Calculated properties

Cu1 Fe2 V1 [I-4m2] was studied in PBEsol (remark: doubtful), where its volume of the conventional unit cell equals 89.88 Å³ and its number of formula units Z equals 2. Within PBEsol, As2 In5 P1 Sb2 [Imm2] is found to have a volume of the conventional unit cell of 599.8 Å³ and a number of formula units Z of 2. alpha-alumina was studied in B3LYP, where its volume of the conventional unit cell (hexagonal axes, 30 atoms) equals 258.3 Å³. Within PET-MAD-S 1.6 (machine-learned potential), Al1 As1 In1 Sb1 [Pmn21] is found to have a volume of the conventional unit cell of 230.8 Å³ and a number of formula units Z of 2. C1 N1 V1 W1 [P3m1] was studied in r²SCAN, where its volume of the conventional unit cell equals 77.49 Å³ and its number of formula units Z equals 2. Within MACE-MPA-0 (machine-learned potential), ordered Zr0.5Ti0.5N [P4/mmm] is found to have a volume of the conventional unit cell of 44.51 Å³ and a number of atoms in the cell of 4. Within r²SCAN, C1 S1 Ti3 [Cmcm] is found to have a volume of the conventional unit cell of 258.2 Å³ and a number of formula units Z of 4. tellurium dioxide [C2] was studied in rev-vdW-DF2, where its volume of the conventional unit cell (12 atoms) equals 181.4 Å³. La1 Pt1 Rh1 Y1 [Amm2] was studied in PET-MAD-S 1.6 (machine-learned potential), where its volume of the conventional unit cell (8 atoms) equals 183.0 Å³. Within r²SCAN, YNiSi [I41md] is found to have a volume of the conventional unit cell (Z = 4) of 216.5 Å³. Al1 B1 Ga1 N3 [P3m1] was studied in PET-OMat-S (machine-learned potential), where its volume of the conventional unit cell (Z = 2) equals 113.8 Å³ and its volume per atom equals 9.482 Å³. Ir1 Rh3 [Pmmm] was studied in LDA, where its volume of the conventional unit cell equals 53.51 Å³ and its number of formula units Z equals 1. CdZn2SeS2 [Cc] was studied in HSE12, where its volume of the conventional unit cell (Z = 4) equals 542.8 Å³. Within EAM (force field), Fe2PtPdNi2 [P4/mmm] (remark: doubtful: it relaxed to a cell whose proportions differ from the given one's by over 8%) is found to have a volume of the conventional unit cell of 73.16 Å³, a number of formula units Z of 1 and a volume per atom of 12.19 Å³. Within r²SCAN, rubidium hexafluororuthenate(V) [R-3] is found to have a volume of the conventional unit cell (hexagonal axes, 24 atoms) of 376.6 Å³. Within rigid-ion Morse (force field), Co1 O2 Zn1 [P-6m2] (remark: doubtful: it relaxed to a cell whose proportions differ from the given one's by over 8%) is found to have a volume of the conventional unit cell (4 atoms) of 43.93 Å³. Within LDA, Al1 Co2 Lu2 Si3 [Cm] is found to have a volume of the conventional unit cell of 232.2 Å³, a number of atoms in the cell of 16 and a volume per atom of 14.51 Å³. Within PBE, C2 Ga1 Ta1 [P63mc] is found to have a volume of the conventional unit cell (8 atoms) of 111.7 Å³. Within PBE, silver metavanadate [C2/c] is found to have a volume of the conventional unit cell (40 atoms) of 643.6 Å³. Within r2SCAN+rVV10, Cs1 Li1 S4 Y2 [Cmcm] is found to have a volume of the conventional unit cell of 783.4 Å³, a number of formula units Z of 4 and a volume per atom of 24.48 Å³. Within MS-PBEl, As3 Mg2 P1 [Cmc21] is found to have a volume of the conventional unit cell of 597.6 Å³ and a number of formula units Z of 4. Within LDA+U, O6 Pb1 Sn1 Ti2 [P4/mmm] is found to have a volume of the conventional unit cell of 119.2 Å³ and a number of atoms in the cell of 10. Within optB86b-vdW, Al2 C4 Ta3 Ti3 [P-3m1] is found to have a volume of the conventional unit cell (Z = 1) of 155.5 Å³. Al5 As1 Ga1 P5 [Pmm2] was studied in PBEsol, where its volume of the conventional unit cell (Z = 1) equals 249.4 Å³. P1 Pt1 Rb1 [P-6m2] was studied in r2SCAN+rVV10, where its volume of the conventional unit cell equals 75.24 Å³ and its number of atoms in the cell equals 3. Within PBE, Al1 Cs1 S2 [I-42d] is found to have a volume of the conventional unit cell of 467.0 Å³, a number of atoms in the cell of 16 and a volume per atom of 29.19 Å³. Y3GeN2 [P63/mmc] was studied in r²SCAN, where its volume of the conventional unit cell (Z = 2) equals 211.9 Å³ and its volume per atom equals 17.66 Å³. Within HSEsol, Mn3SnN antiperovskite (remark: doubtful) is found to have a volume of the conventional unit cell (Z = 1) of 78.47 Å³ and a volume per atom of 15.69 Å³. K2TaSbO6 [P4/mmm] was studied in PBEsol, where its volume of the conventional unit cell equals 126.3 Å³ and its number of formula units Z equals 1. Within PBE+D3(BJ), Cs2AgBi [Cmcm] is found to have a volume of the conventional unit cell of 664.6 Å³, a number of atoms in the cell of 16 and a volume per atom of 41.54 Å³. Within GFN1-xTB (tight binding), 1T-platinum disulfide (remark: doubtful: it relaxed to a cell whose proportions differ from the given one's by over 8%) is found to have a volume of the conventional unit cell (Z = 1) of 48.55 Å³ and a volume per atom of 16.18 Å³. AgAuC2N2S2 [Cc] was studied in HSE06, where its volume of the conventional unit cell equals 709.9 Å³ and its number of formula units Z equals 4.